Calculations on BiZr2Sc (Cmcm) with a learned potential, on slabs that it relaxed and DFT didn't yield a Wulff-averaged surface energy from slabs optimized by a machine learning interatomic potential without DFT relaxation of 1.27 J/m^2, a relative area of the predominant {hkl} family on the equilibrium crystal shape (ECS), from MLIP-optimized slabs without DFT reoptimization of 36 %, a flatness of the equilibrium crystal shape from slabs relaxed with a machine-learning potential rather than DFT of 1.537, an equilibrium crystal shape (ECS) elongation from MLFF-relaxed slabs without DFT relaxation of 1.01 and a sphericity of the equilibrium crystal shape from slabs relaxed with a machine-learning potential rather than DFT of 0.90.
Calculations on TiVO4 (P42/m) with a learned potential, on slabs that it relaxed and DFT didn't yield a Wulff-averaged surface energy from slabs optimized by a machine learning interatomic potential without DFT relaxation of 0.64 J/m^2, a relative area of the predominant {hkl} family on the equilibrium crystal shape (ECS), from MLIP-optimized slabs without DFT reoptimization of 36 %, a flatness of the equilibrium crystal shape from slabs relaxed with a machine-learning potential rather than DFT of 1, an equilibrium crystal shape (ECS) elongation from MLFF-relaxed slabs without DFT relaxation of 1.8 and a sphericity of the equilibrium crystal shape from slabs relaxed with a machine-learning potential rather than DFT of 0.89.
With a learned potential, on slabs that it relaxed and DFT didn't, we obtain for germanium oxide (P2/m) a Wulff-averaged surface energy from slabs optimized by a machine learning interatomic potential without DFT relaxation of 1.24 J/m^2, a relative area of the predominant {hkl} family on the equilibrium crystal shape (ECS), from MLIP-optimized slabs without DFT reoptimization of 31 %, a flatness of the equilibrium crystal shape from slabs relaxed with a machine-learning potential rather than DFT of 1.05, an equilibrium crystal shape (ECS) elongation from MLFF-relaxed slabs without DFT relaxation of 1.88 and a sphericity of the equilibrium crystal shape from slabs relaxed with a machine-learning potential rather than DFT of 0.86.